PBE0 predicts that O on N's site next to interstitial N in wurtzite AlN (P63mc) (remark: the host may rearrange around O_N–N_i(+1)) has an Eb (energy released on pairing) for O_{N}⁺ + N_{i}⁰ → (O_{N}–N_{i})⁺ of 0.30 eV. HSE06 gives Li on Zn's site next to Li on Zn's site in InGaZnO4 (P2/m) (an ordered alloy) (remark: the host may rearrange around Li_Zn–Li_Zn(0)) an Eb (energy released on pairing) for Li_{Zn}⁰ + Li_{Zn}⁰ → (Li_{Zn}–Li_{Zn})⁰ of 0.32 eV. r2SCAN gives Zn on Ga's site next to a vacancy of Ga in wurtzite GaN (P63mc) (remark: Zn_Ga–v_Ga can rearrange into a lower defect) an Eb (energy released on pairing) for Zn_{Ga}⁻ + Va_{Ga}⁰ → (Zn_{Ga}–Va_{Ga})⁻ of 0.06 eV, an Eb (energy released on pairing) for Zn_{Ga}⁻ + Va_{Ga}⁻ → (Zn_{Ga}–Va_{Ga})²⁻ of -0.20 eV and an Eb (energy released on pairing) for Zn_{Ga}⁻ + Va_{Ga}²⁻ → (Zn_{Ga}–Va_{Ga})³⁻ of -0.56 eV. HSE06 predicts that the O_{N}-O_{N} complex in cubic boron nitride has an Eb (energy released on pairing) for O_{N}⁺ + O_{N}⁺ → (O_{N}–O_{N})²⁺ of -0.75 eV and an Eb (energy released on pairing) for O_{N}⁻ + O_{N}⁺ → (O_{N}–O_{N})⁰ of 2.05 eV.